Simulation summary

formula & space group & theory & result \\
\hline
NbNaCsF₆ & P3̄1c & HSE06 & highest Nb on-site moment magnitude within atom-centered spheres 0.50 Bohr magnetons \\
SnCr₂KO₈ & P1 & HSE06 & highest Cr on-site moment magnitude within atom-centered spheres 0.74 Bohr magnetons \\
Cu₃ZnO₆H₆Cl₂ & R3̄m & HSE06 & highest Cu on-site moment magnitude within atom-centered spheres 0.77 Bohr magnetons \\
FeGa2O4 & I41/amd & HSE06 & highest Fe on-site moment magnitude within atom-centered spheres 3.35 Bohr magnetons \\
Sn₂MnBaBr₈ & P1̄ & HSE06 & highest Mn on-site moment magnitude within atom-centered spheres 4.54 Bohr magnetons \\
Li2VF5·H2O & P-1 & HSE06 & highest V on-site moment magnitude within atom-centered spheres 1.52 Bohr magnetons \\
Ni(OH)F & R3m & HSE06 & highest Ni on-site moment magnitude within atom-centered spheres 1.72 Bohr magnetons \\
Ti₂CrBa₃O₉ & C2/m & HSE06 & highest Cr on-site moment magnitude within atom-centered spheres 1.72 Bohr magnetons \\
MnLi₂Cl₅ & Cm & HSE06 & highest Mn on-site moment magnitude within atom-centered spheres 3.71 Bohr magnetons \\